Calculated properties

CaLa$_{2}$ZnTi$_{2}$O$_{9}$ in #14 was studied in HSE06, where its static dielectric constant equals 47.6.
LuSbO$_{4}$ in #88 was studied in r2SCAN+D3(BJ)-ATM, where its static dielectric constant equals 33.2.